DFT results

According to PBEsol+DMFT, Ti4Al3 (space group P6/mmm) (+1.5% shear strain between [1-100] and [0001]) has a Sommerfeld coefficient γ of 10.962 mJ/(mol K²).

According to PBEsol+DMFT, Zr2PtPdGa2 (space group P-6m2) has a Sommerfeld coefficient γ of 8.028 mJ/(mol K²).

At the PBEsol+DMFT level, Ti (space group Fddd) shows a Sommerfeld coefficient γ of 6.814 mJ/(mol K²). In experiments on Ti (P63/mmc), the Sommerfeld coefficient is 3.4 mJ/(mol K²) (low-temperature calorimetry).

At the PBEsol+DMFT level, Ti2Mo2C3 (space group C2/m) shows a Sommerfeld coefficient γ of 6.545 mJ/(mol K²).

At the PBEsol+DMFT level, LaNiGaSi (space group Cmcm) shows a Sommerfeld coefficient γ of 5.260 mJ/(mol K²).

At the PBEsol+DMFT level, Hf2CoN (space group Cmcm) shows a Sommerfeld coefficient γ of 7.960 mJ/(mol K²).

At the PBEsol+DMFT level, TaMo2B2 (space group P4/mbm) shows a Sommerfeld coefficient γ of 6.800 mJ/(mol K²).

At the PBEsol+DMFT level, NbSn2S6 (space group R-3) shows a Sommerfeld coefficient γ of 6.804 mJ/(mol K²).

At the PBEsol+DMFT level, BaRhAs2 (space group R-3m) shows a Sommerfeld coefficient γ of 4.240 mJ/(mol K²).

According to PBEsol+DMFT, TiW2CN2 (space group P3m1) has a Sommerfeld coefficient γ of 6.132 mJ/(mol K²).

According to PBEsol+DMFT, Co2N (space group Pnnm) (+1.8% shear strain between [010] and [100]) has a Sommerfeld coefficient γ of 14.631 mJ/(mol K²).

According to PBEsol+DMFT, TiVInC (space group P-3m1) has a Sommerfeld coefficient γ of 7.488 mJ/(mol K²).

According to PBEsol+DMFT, Ru2NiAl2 (space group I4mm) has a Sommerfeld coefficient γ of 13.815 mJ/(mol K²).

According to PBEsol+DMFT, ZrW2Mo2C5 (space group P3m1) (on the lattice of TaW2Mo2C5) has a Sommerfeld coefficient γ of 7.83 mJ/(mol K²).

At the PBEsol+DMFT level, TaPd (space group P4/nmm) shows a Sommerfeld coefficient γ of 2.246 mJ/(mol K²).

According to PBEsol+DMFT, a (110)-oriented surface of IrCo2Al (space group P4/mmm) (5.5 Å film) has a Sommerfeld coefficient γ of 32.332 mJ/(mol K²).

According to PBEsol+DMFT, CaRu2GeP (space group I4mm) has a Sommerfeld coefficient γ of 6.945 mJ/(mol K²).

According to PBEsol+DMFT, CoCuAs (space group P4/nmm) has a Sommerfeld coefficient γ of 10.224 mJ/(mol K²).

According to PBEsol+DMFT, TiNiCo4 (space group F-43m) has a Sommerfeld coefficient γ of 80.10 mJ/(mol K²).

At the PBEsol+DMFT level, HfNb3O8 (space group R-3m) shows a Sommerfeld coefficient γ of 58.14 mJ/(mol K²).

At the PBEsol+DMFT level, FePd2Al4 (space group R-3m) shows a Sommerfeld coefficient γ of 8.281 mJ/(mol K²).

According to PBEsol+DMFT, a (001)-oriented film of Pt5Ni4 (about 8 Å thick ({210} on the underlying cubic axes), with Au for the outermost Ni) has a Sommerfeld coefficient γ of 40.131 mJ/(mol K²).

At the PBEsol+DMFT level, NbCr3C4 (space group Pm-3m) shows a Sommerfeld coefficient γ of 57.128 mJ/(mol K²).

At the PBEsol+DMFT level, Nb2WAl (space group P4/mmm) shows a Sommerfeld coefficient γ of 7.668 mJ/(mol K²).